Cu₂Ni₉Zn (P4/mmm, #123) by r2SCAN => resistivity–mean free path product along the worst axis 7.94 ×10⁻¹⁶ Ω m², degree of spin polarization of the current 39 %
ordered In₀.₇₅Al₀.₂₅As (P4̄3m, #215), As-on-In antisite (As_{In}) by r2SCAN+rVV10 with HSE06 band edges => zero-phonon transition energy for electron capture by the q = +2 defect 0.69 eV, lattice reorganization energy λ (e⁻ capture, initial q = +2) 0.18 eV, mean phonon energy ħω for electron capture at q = +2 24 meV, Huang–Rhys factor S (lower bound, electron capture, q = +2) 7.6, classical barrier height Eb for radiationless electron capture at defect charge +2 0.36 eV, peak photon energy emitted if electron capture by the +2 charge state is radiative 0.51 eV
Cd2Sn2As2BiSb (C2), at 1 GPa by PBEsol (remark: without LO-TO splitting) => highest optical phonon frequency at Γ 207 cm-1
CNH6F (R3m) by rVV10 => lowest q = 0 optical phonon frequency ν_opt (minus sign if imaginary) 127.6 cm-1
Al₃Hf₃Ti₂ (R3̄m, #166) by r2SCAN => enthalpy of formation -0.30 eV/atom
FeGeTi (Pnma, #62) by r2SCAN => principal component of the electric field gradient at the titanium site -0.82 ×10²¹ V/m², ηQ(Ti) 0.62, magnitude of e²qQ/h at the Ti site 4.89 MHz, maximum titanium nuclear quadrupole resonance (NQR) frequency 1.01 MHz, principal component of the electric field gradient at the iron site -2.14 ×10²¹ V/m², ηQ(Fe) 0.39
HfS (P6₃/mmc, #194) by optPBE-vdW => computed band gap 0.00 eV
Na₂NiO₄Pd (P2/m, #10), parallel spins by r2SCAN => density of states within about 0.4 eV of the Fermi energy 0.245 states/eV per atom, spin polarisation near the Fermi level 21.97 %, largest single-site spin moment (m_max) 1.602 μ_B
AgHg2GaSe2S2 (Cm) by r2SCAN+rVV10 => enthalpy of formation -0.34 eV/atom
AlBa₂Ge (P2₁/m, #11) by r2SCAN => magnitude of e²qQ/h at the Ge site 11.6 MHz, maximum germanium nuclear quadrupole resonance (NQR) frequency 1.85 MHz
Ag₂Cl₄RbTl (I222, #23) by r2SCAN+rVV10 shifted to the HSE06 gap => photon energy hν at the 1 per micron onset of direct absorption 3.64 eV, computed optical absorption onset relative to Eg 0.68 eV, photon energy hν at the 10 per micron onset of direct absorption 4.49 eV, direct-transition absorption coefficient α(589 nm) 0.00 per μm, theoretical maximum power conversion efficiency of a 0.5 μm thick solar cell from direct absorption 0.6 %
HfMn (Pm-3m) by r2SCAN => magnetic moment 1.19 μ_B/atom
Co₂Cu₅ (Immm, #71) by LDA (remark: doubtful: it includes the strain energy of another functional's geometry) => enthalpy of formation 0.19 eV/atom
B₄Nb₃Ti (Cm, #8) by PET-OMat-S (machine-learned potential) => average volume per atom 11.3 Å^3/atom
Br₃CaK (Pnma, #62) by r2SCAN+rVV10 and r2SCAN => position of the strongest infrared absorption band 193 cm-1, intensity of the strongest infrared line 171 km/mol, combined IR intensity of all vibrational modes 688 km/mol, wavenumber of the highest-lying longitudinal polar phonon 248 cm-1
MnNi7 (Fm-3m) by r2SCAN with spin–orbit coupling => m_orb(Mn) for M ∥ a 0.009 μ_B
AgBiO₈W₂ (I4̄, #82) by LDA (remark: doubtful: it includes the strain energy of another functional's geometry) => enthalpy of formation -1.97 eV/atom
AgCu3Ni4O12 (Im-3) by HSE06 => computed band gap 0.00 eV
BiCSc₂Y (P4/mmm, #123) by r2SCAN => normalized first moment of the occupied Bi 6s projected density of states about EF -12.04 eV, Bi 6p electron count per atom (filled states) 3.8, normalized first moment of the occupied Bi 6p projected density of states about EF -3.73 eV
Ba₃IrO₆ (C2/m, #12) by GW (G0W0 from r2SCAN) => computed band gap 1.80 eV
CoCuLi₂O₈P₂ (P2₁/m, #11) by r2SCAN+U => enthalpy of formation -2.18 eV/atom
As₂HoNi₄ (P4₂/mnm, #136) by r2SCAN => room-temperature resistivity 39.0 μΩ cm
ordered Hf₀.₅Ti₀.₅As (R3m, #160) by r2SCAN => imaginary part of the interband dielectric function at 0.5 eV 37, imaginary part of the interband dielectric function at 0.75 eV 53, imaginary part of the interband dielectric function at 1 eV 38, imaginary part of the interband dielectric function at 1.25 eV 31, imaginary part of the interband dielectric function at 1.5 eV 24, imaginary part of the interband dielectric function at 2 eV 17
N₆Sc₃Ti₂Zr (C2/m, #12) by r2SCAN => computed band gap 0.00 eV
BiPd₆Sb (Pmma, #51) by r2SCAN => DOS at EF 0.51 per eV per atom
AlCsHgSe₃ (P2₁/c, #14) by r2SCAN => enthalpy of formation -0.98 eV/atom
Bi₂O₆Te (P2₁/c, #14) by r2SCAN => max. phonon frequency 702 cm-1, highest zone-centre LO frequency 702 cm-1, arithmetic mean of the phonon frequencies 338 cm-1, Debye temperature from the first moment of the phonon density of states 648 K, largest gap in the vibrational density of states (VDOS) 11 cm-1, phonon zero-point energy EZP 62.8 meV per atom
Sr2MgAg4Zn3 (P-4m2) by r2SCAN => Ag 4d electron count per atom (filled states) 9.9, normalized first moment of the occupied Ag 4d projected density of states about EF -5.16 eV, Zn 3d electron count per atom (filled states) 10, normalized first moment of the occupied Zn 3d projected density of states about EF -7.47 eV
RbNiH (Cmcm) by r2SCAN => density 3.706 g/cc, average nearest-neighbor distance 2.058 Å, a-axis length 5.859 Å, b-axis length 9.591 Å, unit-cell parameter c 4.630 Å, Rb-site bond length averaged over the 6 nearest neighbours 3.140 Å
Mg₂O₆TeZn (R3, #146) by r2SCAN => energy above the hull (EAH) 25 meV per atom, atomization energy per atom 4.45 eV/atom, density 5.25 g/cc, energy of formation including the spin-orbit interaction -2.022 eV/atom
Ag₃Pd₂Y₂ (C2/m, #12) by r2SCAN => unscreened Drude plasma frequency ħω_p 4.21 eV, lowest principal unscreened plasma frequency 3.39 eV, lowest-energy plasmon 10.27 eV, plasmonic FOM (−Re ε/Im ε) at 633 nm 0.24, total solar absorptance of an opaque surface 42 %, fraction of daylight transmitted by a 10-nm-thick film 35 %
Ag₂BeSnTe₄ (I4̄2m, #121) by r2SCAN+rVV10 => normalized first moment of the occupied Te 5s projected density of states about EF -11.64 eV, Te 5p electron count per atom (filled states) 4.4, normalized first moment of the occupied Te 5p projected density of states about EF -3.02 eV